Simulation summary

We ran DFT-r2SCAN on RuC2 (space group Pmmn) and found that its conventional cell volume (Z = 2) is 57.45 Å³.
When CsPbAsCl6 (space group P312) is calculated with r²SCAN+rVV10, the conventional cell volume is 319.6 Å³ and the number of atoms in the cell is 9.
We ran DFT-r2SCAN on chalcopyrite CdSnAs2 (space group I-42d) and found that its conventional cell volume (Z = 4) is 454.5 Å³.
When Ba3Sr6La6Al6Re4O35 (space group Immm) is calculated with DFT-r2SCAN, the conventional cell volume is 1534 Å³, the number of formula units Z is 2 and the volume per atom is 12.78 Å³.
When BaSn3Sb4 (barium tin antimonide) (space group Pm-3m) is calculated with DFT-PBEsol, the conventional cell volume is 252.4 Å³ and the number of formula units Z is 1.
When LaCu2Ga3 (space group P6/mmm) is calculated with DFT-r2SCAN, the conventional cell volume (Z = 1) is 103.6 Å³.
We ran r²SCAN+D3(BJ) on carbon ditelluride (space group P42/mnm) and found that its conventional cell volume is 218.1 Å³, its number of atoms in the cell is 6 and its volume per atom is 36.35 Å³.
We ran DFT-PBEsol on Hg8S5Se3 (space group P3m1) and found that its conventional cell volume is 428.6 Å³ and its number of atoms in the cell is 16.
We ran r²SCAN+rVV10 on aluminium triiodide (space group P21/c) and found that its conventional cell volume (Z = 4) is 655.5 Å³ and its volume per atom is 40.97 Å³.
When CaSrZnN2 (space group I4mm) is calculated with DFT-PBEsol, the conventional cell volume (Z = 2) is 172.8 Å³ and the volume per atom is 17.28 Å³.
We ran PET-MAD-S 1.6 (machine-learned potential) on PbCdSeTe (space group R3m) and found that its conventional cell volume (hexagonal axes) is 344.7 Å³ and its number of formula units Z is 3.
When SrSn5Te6 (space group C2/m) is calculated with DFT-PBEsol, the conventional cell volume (Z = 2) is 771.6 Å³ and the volume per atom is 32.15 Å³.
When the Ti-Ni-Al compound TiNiAl2 (space group P4/mmm) is calculated with EAM (force field) (remark: doubtful: it relaxed to a cell whose proportions differ from the given one's by over 8%), the conventional cell volume is 62.01 Å³, the number of atoms in the cell is 4 and the volume per atom is 15.50 Å³.
We ran DFT-r2SCAN on the Ni-Sn compound NiSn (space group P63/mmc) and found that its conventional cell volume (Z = 2) is 68.00 Å³ and its volume per atom is 17.00 Å³.
When the Ti-Cu-Al compound TiCu2Al (space group Fm-3m) is calculated with PBEsol+SOC, the conventional cell volume is 211.8 Å³ and the number of atoms in the cell is 16.
We ran WC on MgCdAgInS4 (space group Cm) and found that its conventional cell volume (Z = 2) is 379.8 Å³.